Mg2Rh4SnGe [P4/mmm] by r2SCAN → stiffness matrix element C11 274 GPa, stiffness matrix element C12 88.3 GPa, stiffness matrix element C13 161 GPa, stiffness matrix element C33 196 GPa, stiffness matrix element C44 90.7 GPa, stiffness matrix element C66 57.8 GPa
Na2SeCl2Br4 [I4/m] by HSE06+BSE → binding energy of the lowest zero-momentum exciton 1.244 eV, excitation energy of the lowest-lying bright excitonic state 2.389 eV
cubic magnesium arsenide [Ia-3], arsenic interstitial (As_i) by DD-RSH-CAM (remark: further charges may be stable) → (2+/3+) CTL above the VBM 0.61 eV, (2+/3+) CTL below the CBM 1.71 eV, (+/2+) CTL above the VBM 0.65 eV, (+/2+) CTL below the CBM 1.67 eV, (0/+) CTL above the VBM 0.82 eV, (0/+) CTL below the CBM 1.50 eV
Sc3IrGa2AlGe2 [Amm2] by r2SCAN → B0 114 GPa
Sr3Ga10GeO20 [C2/m] by r2SCAN → calculated minimum direct energy gap 3.46 eV
Ta6IrSb [Pm-3] by r2SCAN → real relative permittivity (n² − k²) at 633 nm 1.4, imaginary part of the dielectric function at 633 nm 43
C3H3AgN2 [Pbca] by r2SCAN+rVV10 → ΔEf 0.13 eV atom⁻¹
La2Pd4Al3Ge [P-4m2] by r2SCAN → free-carrier plasma energy without interband screening 4.17 eV, lowest bare plasma energy over all polarisations 2.80 eV, energy of the lowest-lying plasmon 12.31 eV, quasi-static Q_LSPR (−ε1/ε2) at 633 nm 0.55, total solar absorptance of an opaque surface 36 %, daylight transmission at 10 nm thickness 36 %